DFT results

crystal & space group & system & theory & remark & result \\
\hline
trigonal Tl2PtF6 & P-3m1 & -1.5% strain applied along the [1-100] axis & r2SCAN & - & optical reflectivity at a wavelength of 589 nm 12.48 %; n(589 nm) 2.092; extinction coefficient k at 589 nm 0.000; n(193 nm) 2.350; extinction coefficient k at 193 nm 0.933 \\
orthorhombic MoV2Ge & Ama2 & - & r2SCAN & - & optical reflectivity at a wavelength of 589 nm 60.84 %; n(589 nm) 4.353; extinction coefficient k at 589 nm 3.975; n(193 nm) 1.725; extinction coefficient k at 193 nm 2.401 \\
monoclinic Mo7W5 & P2/m & under biaxial strain of +1% in the (001) plane & r2SCAN & - & optical reflectivity at a wavelength of 589 nm 58.60 %; extinction coefficient k at 589 nm 3.698; n(193 nm) 1.135; extinction coefficient k at 193 nm 3.380 \\
AlB2-type tantalum diboride & - & under biaxial strain of +3% in the (10-10) plane & MS2 & - & optical reflectivity at a wavelength of 589 nm 72.97 %; n(589 nm) 1.783; extinction coefficient k at 589 nm 4.318; n(193 nm) 2.242; extinction coefficient k at 193 nm 1.959 \\
tetragonal MoZr2Si2 & P4/mbm & [110]–[001] shear strain: +5.4% & PBEsol & - & optical reflectivity at a wavelength of 589 nm 55.22 %; n(589 nm) 3.758; extinction coefficient k at 589 nm 3.306; n(193 nm) 2.297; extinction coefficient k at 193 nm 2.513 \\
NaCuSe & Cmme & -2% biaxial strain in the (001) plane & HSE06+BSE & - & optical reflectivity at a wavelength of 589 nm 18.75 %; n(589 nm) 2.527 \\
tetragonal Ni2ZrAs2 & I4/mmm & in the ZrNi2P2 lattice & r2SCAN & - & optical reflectivity at a wavelength of 589 nm 55.09 %; n(589 nm) 2.948; extinction coefficient k at 589 nm 3.267; n(193 nm) 2.443; extinction coefficient k at 193 nm 2.333 \\
tetragonal Cd2Zn4NiRe & P4/mmm & - & r2SCAN & - & optical reflectivity at a wavelength of 589 nm 44.29 %; n(589 nm) 3.168; extinction coefficient k at 589 nm 2.318; n(193 nm) 1.202; extinction coefficient k at 193 nm 2.496 \\
rhombohedral AlGa3NSb3 & R3m & - & PBEsol & - & optical reflectivity at a wavelength of 589 nm 38.79 %; n(589 nm) 4.035; extinction coefficient k at 589 nm 1.008; n(193 nm) 0.968; extinction coefficient k at 193 nm 2.287 \\
orthorhombic In3Pd2RhY2La & Amm2 & - & LAK & - & optical reflectivity at a wavelength of 589 nm 45.68 %; n(589 nm) 2.979; extinction coefficient k at 589 nm 2.471; n(193 nm) 1.193; extinction coefficient k at 193 nm 1.724 \\
B2 RhMn & - & - & r2SCAN & doubtful: two programs disagree under PBEsol & optical reflectivity at a wavelength of 589 nm 57.37 %; n(589 nm) 2.336; extinction coefficient k at 589 nm 3.284; extinction coefficient k at 193 nm 2.208 \\
orthorhombic Sn2Hf & Cmcm & - & PBEsol & - & optical reflectivity at a wavelength of 589 nm 58.70 %; n(589 nm) 4.068; extinction coefficient k at 589 nm 3.703; n(193 nm) 0.884; extinction coefficient k at 193 nm 2.823 \\
monoclinic Al5Ni2Ru3 & P2/m & - & PBEsol & - & optical reflectivity at a wavelength of 589 nm 53.50 %; n(589 nm) 2.782; extinction coefficient k at 589 nm 3.103; n(193 nm) 2.342; extinction coefficient k at 193 nm 1.938 \\
WAu5 & P-62m & +2.4% biaxial strain in the (0001) plane & MN12-L & - & optical reflectivity at a wavelength of 589 nm 48.23 %; n(589 nm) 3.871; extinction coefficient k at 589 nm 2.487; n(193 nm) 1.278; extinction coefficient k at 193 nm 2.010 \\
orthorhombic Ti4Sr4O11 & Amm2 & - & r2SCAN & - & optical reflectivity at a wavelength of 589 nm 12.15 %; n(589 nm) 1.865; extinction coefficient k at 589 nm 0.533; n(193 nm) 1.710; extinction coefficient k at 193 nm 0.939 \\
Mg4IrPtAl2 & P-6m2 & at 6 GPa & mBEEF & - & optical reflectivity at a wavelength of 589 nm 50.85 %; n(589 nm) 3.198; extinction coefficient k at 589 nm 2.899; n(193 nm) 1.324; extinction coefficient k at 193 nm 1.741 \\